Computed values

| Crystal | Space group | System | Method | Result |
|---|---|---|---|---|
| Ni3InAs | Pbcm | - | r2SCAN meta-GGA | spectral reflectance R(λ) at 450 nm 43 %; spectral reflectance R(λ) at 550 nm 48 %; spectral reflectance R(λ) at 633 nm 54 %; spectral reflectance R(λ) at 650 nm 55 % |
| ZnCN2 | I-42d | -1% uniaxial deformation along [110] | HSE06 hybrid DFT | computed Eg^dir 5.279 eV; strain energy per atom 0.241 meV per atom; uniaxial normal stress (compression negative) -0.597 GPa |
| CaMnOSe | Cmc21 | T = 300 K | r2SCAN meta-GGA | κL along a 4.5 W/m-K; lattice contribution to the b-axis thermal conductivity 3.1 W/m-K; κ_lat (c axis) 3.5 W/m-K |
| CsIn5Br6 | C2/m | - | HSE06 hybrid DFT | computed min. direct gap 2.25 eV; computed SOC-corrected band gap 2.09 eV |